With DFT-HSE06, we obtain for Mo7Co intermetallic (Im-3m) a unit cell volume of 240.9 Å³ and a number of formula units Z of 2.

Calculations on TaPtS4 (tantalum platinum sulfide) (P2/m) with PBE+D3(BJ) yield a unit cell volume (6 atoms) of 114.6 Å³ and a volume per atom of 19.10 Å³.

With SevenNet-0 (machine-learned potential), we obtain for ZrSiSe4 (I4_1/amd) a volume of the conventional unit cell of 616.2 Å³ and a number of atoms in the cell of 24.

Calculations on InAlPBi (R3m) with DFT-PBEsol yield a unit-cell volume (hexagonal axes, 12 atoms) of 341.2 Å³.